Computed values

## Sc3In2Al2N7 (space group R-3m)
PET-OMat-S (machine-learned potential) results
unit cell volume (hexagonal axes, 42 atoms): 465.0 Å³
volume per atom: 11.07 Å³

## orthorhombic potassium trifluoroargentate(II) (space group No. 62)
r2SCAN results
cell volume: 320.2 Å³
number of atoms in the cell: 20

## LiOsGe2O6 (space group Fm-3m)
MACE-MPA-0 (machine-learned potential) results
volume of the unit cell: 458.1 Å³
number of atoms in the cell: 40
volume per atom: 11.45 Å³

## chalcopyrite magnesium germanium arsenide
r2SCANh results
volume of the conventional unit cell: 391.7 Å³
number of atoms in the cell: 16
volume per atom: 24.48 Å³

## tetragonal ZrRh₂Cu (space group No. 123)
vdW-DF3-opt1 results
cell volume V (Z = 1): 58.47 Å³

## tetragonal Ti₂Ir₃Ni₂Al₃ (space group No. 99)
r2SCAN results
unit cell volume: 134.0 Å³
number of atoms in the cell: 10

## hexagonal Mn₃Fe₃Sn₂ (space group No. 187)
SevenNet-l3i5 (machine-learned potential) results
unit-cell volume: 109.6 Å³
number of atoms in the cell: 8
volume per atom: 13.70 Å³

## beta-Ag₈SnSe₆
HSE06 results
remark: it relaxed far from the starting structure
unit cell volume: 708.3 Å³
number of formula units Z: 2

## VFeF6 (space group R-3)
PBEsol results
unit-cell volume (hexagonal axes): 329.1 Å³
number of atoms in the cell: 24

## InNbOF4 (space group P21/c)
r2SCAN+rVV10 results
cell volume (Z = 4): 441.3 Å³
volume per atom: 15.76 Å³

## tetragonal BaLa₂S₄ (space group No. 122)
r2SCAN+rVV10 results
unit cell volume (28 atoms): 709.5 Å³

## LuCo3 (space group R-3m)
revPBE+D3 results
conventional cell volume (hexagonal axes): 486.4 Å³
number of formula units Z: 9

## trigonal SnMo₂S₅Te (space group No. 156)
rev-vdW-DF2 results
unit cell volume (9 atoms): 183.4 Å³
volume per atom: 20.38 Å³

## tetragonal CsMg₄SbP₂ (space group No. 123)
CAM-B3LYP results
unit cell volume (8 atoms): 223.1 Å³

## tetragonal Mg₆IrZn (space group No. 139)
r2SCAN results
unit cell volume (Z = 2): 299.7 Å³
volume per atom: 18.73 Å³

## tetragonal AuInSb₂ (space group No. 99)
HSE06 results
conventional cell volume: 97.47 Å³
number of formula units Z: 1
volume per atom: 24.37 Å³

## triclinic ordered AlClI₀.₅Br₁.₅ (space group No. 1)
vdW-DF3-opt1 results
volume of the conventional unit cell: 215.9 Å³
number of atoms in the cell: 8
volume per atom: 26.99 Å³

## L21 Ru₂TiSn
r2SCANh results
cell volume V: 241.9 Å³
number of atoms in the cell: 16

## monoclinic TaGaB (space group No. 11)
MACE-MPA-0 (machine-learned potential) results
volume of the unit cell: 76.19 Å³
number of atoms in the cell: 6

## ScZr2Pd (space group I4/mmm)
r2SCAN results
unit cell volume (16 atoms): 330.1 Å³

## Sc4Rh2CuGa (space group R-3m)
r2SCAN results
unit-cell volume (hexagonal axes): 413.3 Å³
number of formula units Z: 3

## beta-strontium bromide (space group No. 225)
r2SCAN+rVV10 results
volume of the unit cell: 398.0 Å³
number of formula units Z: 4

## tetragonal Ag₂Al₃ (space group No. 139)
PET-OMat-S (machine-learned potential) results
unit cell volume: 174.0 Å³
number of atoms in the cell: 10

## tetragonal ScCu₂Si₂ (space group No. 139)
r2SCAN+rVV10 results
unit cell volume (Z = 2): 143.8 Å³
volume per atom: 14.38 Å³